First-principles data

vdW-DF-cx predicts that Ni$_2$AgSn$_6$ (C2/m, No. 12) (biaxial ε$_∥$ = -0.75%, (001) plane) has a computed bandgap energy of 0.0 eV.

TM predicts that Ba$_2$MgS$_2$I$_2$ (I4/mmm, No. 139) has a computed bandgap energy of 2.4 eV.

r2SCAN meta-GGA predicts that Mg$_6$N$_3$I$_2$Br (P$\bar{3}$m1, No. 164) has a computed bandgap energy of 1.2 eV.

r2SCAN+U predicts that UVF6 (Fm-3m) has a computed bandgap energy of 0.9 eV.

HSE06 hybrid DFT predicts that LiBa2NpS6 (C2/m) has a computed bandgap energy of 0.0 eV.

GGA-PBEsol gives NiCu2 (Cmcm) a computed bandgap energy of 0.0 eV.

r2SCAN meta-GGA gives EuZrSe$_3$ (Pnma, No. 62) a computed bandgap energy of 0.0 eV.

r2SCAN meta-GGA predicts that Y$_2$InSi$_2$ (P4/mbm, No. 127) has a computed bandgap energy of 0.0 eV.

DFT-LDA gives CH$_3$F$_2$NOS (P$\bar{1}$, No. 2) (at p = 1 GPa) a computed bandgap energy of 5.2 eV.

HSE06 hybrid DFT gives C$_6$H$_6$O$_8$N$_4$ (P$\bar{1}$, No. 2) a computed bandgap energy of 4.5 eV.

r2SCAN+SOC gives Pb$_4$Se$_3$Te (Cmmm, No. 65) a computed bandgap energy of 0.0 eV.

r2SCAN meta-GGA gives Th$_2$SbTe (R$\bar{3}$m, No. 166) a computed bandgap energy of 0.0 eV.

HSE06 hybrid DFT gives Tl$_2$Ag$_2$SeTe (P$\bar{6}$m2, No. 187) a computed bandgap energy of 0.3 eV.

HSE06 hybrid DFT gives CsKAgSb (P2$_1$/m, No. 11) a computed bandgap energy of 1.6 eV.

r2SCAN meta-GGA predicts that Sc$_2$Co$_2$Ga (Immm, No. 71) has a computed bandgap energy of 0.0 eV.

r2SCAN meta-GGA gives calcite calcium carbonate (R$\bar{3}$c, No. 167) (at p = 4 GPa) a computed bandgap energy of 5.8 eV.

HSEsol gives WPtCu (I4mm) a computed bandgap energy of 0.0 eV.

HSE06 hybrid DFT gives Pb$_3$GeO$_8$ (R$\bar{3}$, No. 148) (in the unit cell of Sn$_3$GeO$_8$) a computed bandgap energy of 1.4 eV.

GLLB-SC predicts that Si$_3$GeC$_4$ (P$\bar{4}$3m, No. 215) has a computed bandgap energy of 2.8 eV.

HSE06 hybrid DFT gives MnSn(PO$_4$)$_2$ (P2$_1$/m, No. 11) a computed bandgap energy of 3.0 eV.

r2SCAN meta-GGA gives La6Au2In (Immm) a computed bandgap energy of 0.0 eV.

r2SCAN meta-GGA gives Ca2YNbO6 (P21/c) a computed bandgap energy of 4.0 eV.

HSE06 hybrid DFT gives Tl$_2$Cr$_2$AsS$_6$ (C2/m, No. 12) a computed bandgap energy of 0.9 eV.

r2SCAN meta-GGA predicts that MnSn$_2$TaO$_8$ (Imm2, No. 44) has a computed bandgap energy of 0.0 eV.

r2SCAN meta-GGA predicts that TiMoSi$_2$ (Pnma, No. 62) has a computed bandgap energy of 0.0 eV.

GGA-PBEsol predicts that VW$_3$O$_8$ (Immm, No. 71) (uniaxial strain ε = -3.6% along [001]) has a computed bandgap energy of 0.0 eV.

r2SCAN meta-GGA predicts that Ca$_8$Ni$_2$Ag (P$\bar{1}$, No. 2) has a computed bandgap energy of 0.0 eV.

HSE06+D3 gives In$_2$Te (P$\bar{3}$m1, No. 164) a computed bandgap energy of 0.0 eV.

HSE06 hybrid DFT predicts that Mg$_3$ZnV$_2$O$_8$ (R$\bar{3}$m, No. 166) (uniaxial strain ε = -1.2% along [0001]) has a computed bandgap energy of 0.0 eV.

r2SCAN meta-GGA predicts that Ba$_2$CuZnSb$_2$F$_{14}$ (C2/c, No. 15) has a computed bandgap energy of 2.2 eV.

HSE06 hybrid DFT predicts that Hf$_2$TiO$_6$ (Pbcn, No. 60) has a computed bandgap energy of 5.1 eV.

HSE06 hybrid DFT predicts that perovskite lanthanum indate has a computed bandgap energy of 4.3 eV.